DFT results

Ba2CaSr (P4mm) was studied in r²SCAN, where its c-axis resistivity–mean free path product equals 64.25 10⁻¹⁶ Ω m².
CHfMo2N2 (I4mm) (cell parameters taken from HfNb2CN2) was studied in GGA-PBEsol, where its c-axis resistivity–mean free path product equals 105.6 10⁻¹⁶ Ω m².